Calculated properties

Q: What does DFT-r2SCAN give for Cr2 N4 Ti1 V1 in Pmmm?
A: The longest N bond length in the first coordination shell is 2.107 Å.